With BEEF-vdW, we obtain for Pt4Pd6LiAu (I4/mmm) a conventional cell volume (24 atoms) of 379.0 Å³.
With r2SCAN+D3(BJ)-ATM, we obtain for Zn5SSe4 (I-4m2) a conventional cell volume (20 atoms) of 436.6 Å³.